crystal  space group  system  method  result
Ca2GaSbO6  P21/c  at 600 K  r2SCAN meta-GGA  phonon thermal conductivity (κph) 3.6 W/mK; isotopically pure lattice thermal conductivity 3.6 W/mK; phonon thermal conductivity for a grain size of 100 nm 3.1 W/mK; phonon thermal diffusivity 1.1 mm²/s; heat capacity at constant volume (Cv) 3.37 MJ/(m³ K); heat-capacity-weighted anharmonic phonon linewidth as a percentage of frequency 4.6
LaCu9Al2  I4_1/amd  -  r2SCAN meta-GGA  5d-projected electron count per La site in the occupied bands 2.5; occupied La 5d band centre relative to EF -2.50 eV; 4f-projected electron count per La site in the occupied bands 0.2; occupied La 4f band centre relative to EF -2.21 eV; 3d-projected electron count per Cu site in the occupied bands 9.7; occupied Cu 3d band centre relative to EF -3.25 eV
KYP4O12 (potassium yttrium polyphosphate)  P2_1  -  r2SCAN meta-GGA  shear modulus of elasticity 39.8 GPa; elastic modulus 96.6 GPa; Poisson's ratio σ 0.21; mass density 3.12 g/cm^3; bulk modulus 54.8 GPa; elastic anisotropy index Aᵁ 0.35
Nb2PS10  P21212  -  r2SCAN+rVV10  rms atomic displacement of niobium per Cartesian direction at 298 K 0.105 Å; rms atomic displacement of phosphorus per Cartesian direction at 298 K 0.119 Å; rms atomic displacement of sulfur per Cartesian direction at 298 K 0.132 Å
AlNbO4 (aluminum niobate)  Cmmm  -  r2SCAN meta-GGA  mass density 4.932 g/cm^3; mean nearest-neighbor separation 1.939 Å; unit-cell edge length a 6.380 Å; b lattice parameter 6.499 Å; lattice parameter c 2.986 Å; average distance from the Al site to its 6 nearest neighbors 1.933 Å
L12 LuAl3  Pm-3m  -  r2SCAN meta-GGA  net magnetization 0.00 μB/atom
K3MoO4  Pmn21  -  r2SCAN+U shifted to the HSE06 gap  theoretical E_onset − Eg 0.68 eV; direct absorption onset at α = 10 μm⁻¹ 5.26 eV; optical absorption coefficient for vertical transitions at a wavelength of 589 nm 0.54 per μm; ideal solar cell efficiency η (thickness L = 0.5 μm, direct absorption) 11.0 %
Ni2Si(P2O7)2  C2/c  -  r2SCAN+U  elastic constant C46 4.4 GPa
C9H13N4NdO9  P-1  -  r2SCAN+rVV10  elastic constant C45 1.5 GPa; elastic constant C46 6.1 GPa; elastic constant C56 1.5 GPa
SrAg2NiF6  P2_1/c  -  HSE06 hybrid DFT  theoretical Eg^dir 4.01 eV
KAgHfCl6  P-31c  -  r2SCAN+rVV10  shear modulus of elasticity 5.0 GPa; elastic modulus 13.6 GPa; Poisson's ratio σ 0.37; mass density 3.48 g/cm^3; bulk modulus 15.4 GPa; elastic anisotropy index Aᵁ 5.6
Gd4Zr3O12  P1  -  r2SCAN meta-GGA  minimum Zr–O interatomic distance 2.06 Å; minimum Gd–O interatomic distance 2.24 Å
As5P  -  sheet, +1.5% biaxial strain in its plane  DFT-LDA  electron effective mass 0.07 m_e
ordered SrW0.5Mo0.5O3  P2_1/c  -  r2SCAN+U  averaged Sr self-IFC 100 N/m; averaged W self-IFC 554 N/m; averaged Mo self-IFC 383 N/m; averaged O self-IFC 196 N/m
ScInGe2O7  C2/m  substitutionally disordered alloy  r2SCAN meta-GGA  average Sc–O bond length 2.13 Å; average In–O bond length 2.18 Å
Lu3TaO7  C2221  holes  HSE06+SOC  maximum power factor per unit relaxation time (PF/τ) at 300 K 8.9 ×10¹⁰ W/(m K² s); maximum power factor per unit relaxation time (PF/τ) at 600 K 21 ×10¹⁰ W/(m K² s); maximum power factor per unit relaxation time (PF/τ) at 900 K 28 ×10¹⁰ W/(m K² s)